Simulation summary

We ran DFT (r2SCAN) on ThRh₅As₂ (Immm, orthorhombic) and found that its density is 11.25 g/cm3, its decomposition energy (negative if stable) is 13 meV atom⁻¹, its E_coh per atom is 5.61 eV/atom and its DOS at the Fermi level is 0.37 per eV per atom.

We ran r²SCAN+rVV10 on amorphous 40ZnO–39SnO₂–21MgO (mol%) (remark: a learned potential made the glass) and found that its density is 5.726 g/cm3, its Young's modulus is 126.111 GPa, its average cation coordination is 5.161, its mean bond length ⟨d⟩ is 2.047 Å and its formation energy per atom is -1.910 eV/atom.

We ran r²SCAN+rVV10 on amorphous 68.1In₂O₃–18.5SnO₂–13.4ZnO (mol%) (remark: a learned potential made the glass) and found that its density is 6.78 g/cm3.

We ran DFT (r2SCAN) on K₂GeI₆ (I4/m, tetragonal) and found that its density is 4.240 g/cm3, its mean NN distance is 2.987 Å, its lattice parameter a is 7.626 Å, its unit cell dimension c is 12.29 Å and its d_avg (I site to first-shell neighbours) is 2.778 Å.

When Ba₂SnS₄ (P2₁/c, monoclinic) is calculated with r²SCAN+rVV10, the density is 4.31 g/cm3, the decomposition energy (negative if stable) is -4 meV atom⁻¹ and the E_coh per atom is 4.57 eV/atom. As measured, Ba2SnS4 (P21/c) has a density of 4.24 g/cm³ (α, monoclinic, X-ray diffraction).

When LiCuP2N4 (Pc) is calculated with DFT (r2SCAN), the density is 4.13 g/cm3, the decomposition energy (negative if stable) is 24 meV atom⁻¹ and the E_coh per atom is 4.53 eV/atom.

When NaTi₈O₁₃ (P1, triclinic) is calculated with r²SCAN+U, the density is 4.00 g/cm3.

When HfNiSb (P63mc) is calculated with DFT (r2SCAN), the density is 10.76 g/cm3, the decomposition energy (negative if stable) is 95 meV atom⁻¹, the E_coh per atom is 5.09 eV/atom and the DOS at the Fermi level is 0.30 per eV per atom.

We ran DFT (r2SCAN) on VFe3Al2 (Cmmm) and found that its density is 6.30 g/cm3.

When BaNb2Co2As4 (Pmna) is calculated with DFT (r2SCAN), the density is 5.99 g/cm3, the decomposition energy (negative if stable) is 86 meV atom⁻¹, the E_coh per atom is 4.60 eV/atom and the DOS at the Fermi level is 0.24 per eV per atom.

When cubic Sc₂O₃ (Ia3̄, cubic) is calculated with r²SCAN+rVV10, the density is 3.88 g/cm3, the decomposition energy (negative if stable) is -886 meV atom⁻¹ and the E_coh per atom is 7.31 eV/atom. When Sc2O3 (Ia-3) is measured, the density is 3.864 g/cm³ (body-centred cubic) and the cohesive energy is 7.07 eV per atom (heats of formation).

We ran DFT (r2SCAN) on Pt₄NiPd₃Si₄ (I4̄2m, tetragonal) and found that its density is 12.46 g/cm3, its mean NN distance is 2.350 Å, its lattice parameter a is 5.236 Å, its unit cell dimension c is 12.35 Å, its average nearest-neighbor distance around Ni (CN = 12) is 2.628 Å and its average nearest-neighbor distance around Pd (CN = 12) is 2.680 Å.

When amorphous Zr₅₇Pd₄₃ alloy is calculated with DFT (r2SCAN) (remark: a learned potential made the glass), the density is 8.322 g/cm3, the mean coordination number is 12.223, the mean bond length ⟨d⟩ is 3.031 Å and the formation energy per atom is -0.494 eV/atom.

When Ba₄Ti₃O₁₀ (Fmm2, orthorhombic) is calculated with r²SCAN+rVV10, the density is 6.04 g/cm3, the decomposition energy (negative if stable) is 0 meV atom⁻¹ and the E_coh per atom is 6.50 eV/atom.

We ran DFT (r2SCAN) on ordered CaSe₀.₅Te₀.₅ (R3̄m, rhombohedral) and found that its density is 4.061 g/cm3, its mean NN distance is 3.051 Å, its lattice parameter a is 4.355 Å, its unit cell dimension c is 21.42 Å and its Ca-site bond length averaged over the 6 nearest neighbours is 3.085 Å.

We ran r²SCAN+rVV10 on a-Ge₆Se₅₆Te₃₈ and found that its density is 4.885 g/cm3, its Young's modulus is 14.823 GPa, its mean coordination number is 2.220 and its mean bond length ⟨d⟩ is 2.548 Å.

When NbGe (P2₁3, cubic) is calculated with DFT (r2SCAN), the density is 8.11 g/cm3, the decomposition energy (negative if stable) is 69 meV atom⁻¹, the E_coh per atom is 5.53 eV/atom and the DOS at the Fermi level is 0.38 per eV per atom.

When Bi₄O₅S (C2/m, monoclinic) is calculated with r²SCAN+rVV10, the density is 8.98 g/cm3, the decomposition energy (negative if stable) is 37 meV atom⁻¹ and the E_coh per atom is 3.94 eV/atom.

We ran DFT (r2SCAN) on CuBe₇Zn₄ (R3m, rhombohedral) and found that its density is 5.31 g/cm3, its decomposition energy (negative if stable) is 62 meV atom⁻¹, its E_coh per atom is 3.01 eV/atom and its DOS at the Fermi level is 0.22 per eV per atom.

When LiNbO3-type FeScO3 (R3c) is calculated with r²SCAN+U, the density is 4.54 g/cm3 and the decomposition energy (negative if stable) is 31 meV atom⁻¹.

We ran DFT (r2SCAN) on Sc₅O₇ (C2/m, monoclinic) and found that its density is 4.27 g/cm3, its decomposition energy (negative if stable) is 57 meV atom⁻¹, its E_coh per atom is 7.03 eV/atom and its DOS at the Fermi level is 0.12 per eV per atom.

When amorphous 85Ta₂O₅–15Al₂O₃ (mol%) is calculated with r²SCAN+rVV10 (remark: a learned potential made the glass), the density is 7.030 g/cm3, the Young's modulus is 87.766 GPa, the average cation coordination is 5.378, the mean bond length ⟨d⟩ is 1.933 Å and the formation energy per atom is -3.039 eV/atom.

We ran DFT (r2SCAN) on amorphous Zr₆₇B₂₂Nb₁₁ alloy (remark: a learned potential made the glass) and found that its density is 6.49 g/cm3.

When Co₂PdZn₂ (P4/nmm, tetragonal) is calculated with DFT (r2SCAN), the density is 9.27 g/cm3, the E_coh per atom is 3.51 eV/atom and the DOS at the Fermi level is 0.59 per eV per atom.